DFT results

DFT (PBEsol) run on AgCu2Sn (space group P3m1, no. 156) finished: unit-cell volume = 65.37 Å³, number of formula units Z = 1
r²SCAN+U run on Sr3Ti2NbO9 (space group P-3m1, no. 164) finished: cell volume (15 atoms) = 185.5 Å³
r2SCAN meta-GGA run on Rb2BeO2 (space group P21/c) finished: unit cell volume = 362.6 Å³, number of atoms in the cell = 20
r²SCAN+rVV10 run on Sn7Te10 (space group R-3m) finished: conventional cell volume (hexagonal axes) = 1616 Å³, number of formula units Z = 3
PET-OMat-S (machine-learned potential) run on IrNi4 (space group Immm, no. 71) finished: volume of the conventional unit cell (10 atoms) = 116.3 Å³
RPBE run on Y2O3 (space group R-3c) finished: conventional cell volume (hexagonal axes, Z = 6) = 454.3 Å³
r2SCAN meta-GGA run on ScRuGe2 (space group Fm-3m) finished: unit cell volume = 252.8 Å³, number of formula units Z = 4
SevenNet-0 (machine-learned potential) run on Zn3CdGe4N8 (space group P1) finished: volume of the unit cell = 195.3 Å³, number of formula units Z = 1
DFT (PBEsol) run on NbCuRhAl (space group P4mm, no. 99) finished: cell volume = 55.90 Å³, number of formula units Z = 1, volume per atom = 13.97 Å³
r2SCAN meta-GGA run on HfNi2Si2 (space group I4/mmm) finished: cell volume (Z = 2) = 133.5 Å³
CHGNet 0.3.0+D3(BJ) (machine-learned potential) run on Y2O2Te (space group I4/mmm, no. 139) finished: cell volume V (10 atoms) = 187.2 Å³
DFT-LDA run on CaCu2SiS4 (space group I-42m, no. 121) finished: unit cell volume (Z = 2) = 299.6 Å³
r2SCAN meta-GGA run on GdPt4Cd2 (space group I4/mmm, no. 139) finished: unit cell volume = 259.1 Å³, number of formula units Z = 2
DFT (PBEsol) run on LaHg5 (space group P6/mmm, no. 191) finished: volume of the unit cell (6 atoms) = 148.8 Å³
r2SCAN meta-GGA run on Mg3Hg3S4Te2 (space group P3m1, no. 156) finished: unit cell volume = 328.4 Å³, number of atoms in the cell = 12
rev-vdW-DF2 run on Mo2Sn2Se5S3 (space group Pm, no. 6) finished: unit cell volume = 270.0 Å³, number of atoms in the cell = 12
r2SCAN meta-GGA run on BaScHS2 (space group P4/mmm, no. 123) finished: volume of the conventional unit cell = 106.4 Å³, number of formula units Z = 1
HISS run on Nb11W (space group Immm, no. 71) finished: unit cell volume (Z = 2) = 424.2 Å³, volume per atom = 17.67 Å³
DFT (PBEsol) run on TbTiSi (space group P4/nmm, no. 129) finished: unit cell volume = 117.9 Å³, number of atoms in the cell = 6
AM05 run on L12 TiPt3 finished: unit cell volume = 58.83 Å³, number of formula units Z = 1
DFT (PBE) run on In5Sb4As (space group Imm2, no. 44) finished: conventional cell volume = 701.2 Å³, number of formula units Z = 2, volume per atom = 35.06 Å³
optB88-vdW run on rock-salt InN (space group Fm-3m, no. 225) finished: cell volume V = 106.0 Å³, number of formula units Z = 4
rev-vdW-DF2 run on Na2PtBr4 (space group P4/mmm, no. 123) finished: conventional cell volume = 196.6 Å³, number of formula units Z = 1
r²SCAN+rVV10 run on PdInSn (space group Ima2, no. 46) finished: unit cell volume (12 atoms) = 242.7 Å³